DFT results

With DFT-r2SCAN, we obtain for Cr4As3 (100) (space group Cm, monoclinic) (top layer Cr, then As, Cr and As) a WF of 4.13 eV.
Calculations on Ta5Se8 (20-1) (space group C2/m, monoclinic) (top layer Se, then 2 Se) with DFT-r2SCAN yield a WF of 5.37 eV.
With DFT-r2SCAN, we obtain for AuSb (311) (space group Fm-3m, cubic) a WF of 4.61 eV.
With DFT-r2SCAN, we obtain for Mn4Sb3Te (0001) (space group P-6m2, hexagonal) a WF of 4.67 eV.
Calculations on MoCr3 (010) (space group Cmcm, orthorhombic) (no spin) with DFT (LDA) yield a WF of 4.95 eV.
Calculations on TiTaSi (101) (space group Fddd, orthorhombic) with DFT-r2SCAN yield a WF of 4.40 eV.
Calculations on Fe2Ni (111) (space group Cmcm, orthorhombic) with DFT-r2SCAN yield a WF of 4.32 eV.
Calculations on FeCo3Ga4 (001) (space group P4/mmm, tetragonal) (top layer a half-occupied layer of Ga, then Co, Ga, Co, Ga and Co) with DFT-r2SCAN yield a WF of 4.54 eV.